Calculated properties

With mBEEF, we obtain for CoNiMn2 (P4/mmm) (remark: doubtful: it includes the strain energy of another functional's geometry) an excess enthalpy over a mechanical mixture of Pm-3m NiMn and Pm-3m CoMn of -30.99 meV/atom.